Formula  Symmetry  Theory  Result
KMnBi  P4/nmm  r²SCAN+rVV10  average K vibrational frequency ω_av 113 1/cm; average Mn vibrational frequency ω_av 140 1/cm; average Bi vibrational frequency ω_av 74 1/cm
ZnF3  R-3c  r2SCAN  average Zn vibrational frequency ω_av 224 1/cm; average F vibrational frequency ω_av 256 1/cm
cubic zirconium oxide sulfide  -  r2SCAN  average Zr vibrational frequency ω_av 202 1/cm; average O vibrational frequency ω_av 435 1/cm; average S vibrational frequency ω_av 269 1/cm
Tl₂SbF₅  Cmcm, No. 63  r²SCAN+rVV10  average Tl vibrational frequency ω_av 49 1/cm; average Sb vibrational frequency ω_av 162 1/cm; average F vibrational frequency ω_av 226 1/cm
PdEu₂H₄  Pnma, No. 62  r2SCAN  average Eu vibrational frequency ω_av 83 1/cm; average Pd vibrational frequency ω_av 103 1/cm; average H vibrational frequency ω_av 777 1/cm
Cs2SeBr4  I4/mmm  r²SCAN+rVV10  average Cs vibrational frequency ω_av 55 1/cm; average Se vibrational frequency ω_av 122 1/cm; average Br vibrational frequency ω_av 89 1/cm
Ga₂SrP₂  R3̄m, No. 166  r2SCAN  average Sr vibrational frequency ω_av 121 1/cm; average Ga vibrational frequency ω_av 161 1/cm; average P vibrational frequency ω_av 269 1/cm
CaNbO3  Pnma  r2SCAN  average phonon frequency 323 1/cm; Debye temperature from the mean phonon frequency 619 K; maximum phonon gap width Δω_max 42 1/cm; vibrational energy at 0 K 60.0 meV/atom; c_V(298 K) 0.553 J/(g K)
Rb3AsSe4  Pnma  r²SCAN+rVV10  average Rb vibrational frequency ω_av 70 1/cm; average As vibrational frequency ω_av 216 1/cm; average Se vibrational frequency ω_av 117 1/cm
ErTlS₂  R3̄m, No. 166  r²SCAN+rVV10  average Tl vibrational frequency ω_av 44 1/cm; average Er vibrational frequency ω_av 106 1/cm; average S vibrational frequency ω_av 221 1/cm
InMgF₃  C2/m, No. 12  r²SCAN+rVV10  average Mg vibrational frequency ω_av 360 1/cm; average In vibrational frequency ω_av 70 1/cm; average F vibrational frequency ω_av 272 1/cm
Ca2Pt3O8  C2/m  r2SCAN  average Ca vibrational frequency ω_av 222 1/cm; average Pt vibrational frequency ω_av 199 1/cm; average O vibrational frequency ω_av 479 1/cm
SnGeTe₃  P3̄1m, No. 162  r²SCAN+rVV10  average Sn vibrational frequency ω_av 90 1/cm; average Ge vibrational frequency ω_av 183 1/cm; average Te vibrational frequency ω_av 91 1/cm
InNbTe₂O₈  Pca2₁, No. 29  r2SCAN  average In vibrational frequency ω_av 156 1/cm; average Nb vibrational frequency ω_av 250 1/cm; average Te vibrational frequency ω_av 184 1/cm; average O vibrational frequency ω_av 426 1/cm
NaC₂O₃N₂H₃  P2₁/m, No. 11  r2SCAN  average Na vibrational frequency ω_av 179 1/cm; average C vibrational frequency ω_av 852 1/cm; average O vibrational frequency ω_av 450 1/cm; average N vibrational frequency ω_av 773 1/cm; average H vibrational frequency ω_av 1700 1/cm
CrGaPt₂O₈  Cmmm, No. 65  r2SCAN  average phonon frequency 413 1/cm; Debye temperature from the mean phonon frequency 792 K; maximum phonon gap width Δω_max 0 1/cm; vibrational energy at 0 K 76.8 meV/atom; c_V(298 K) 0.333 J/(g K)
wurtz-stannite MgCu₂SiSe₄  -  r2SCAN  average Cu vibrational frequency ω_av 116 1/cm; average Mg vibrational frequency ω_av 235 1/cm; average Si vibrational frequency ω_av 354 1/cm; average Se vibrational frequency ω_av 156 1/cm
Mg₃Ba₂Si₄  C2/m, No. 12  r2SCAN  average phonon frequency 197 1/cm; Debye temperature from the mean phonon frequency 377 K; maximum phonon gap width Δω_max 15 1/cm; vibrational energy at 0 K 36.6 meV/atom; c_V(298 K) 0.448 J/(g K)